Crystal	Theory	Unit cell volume [Å³]	Number of atoms in the cell
NaCl-type lutetium mononitride	revPBE+D3	105.0	8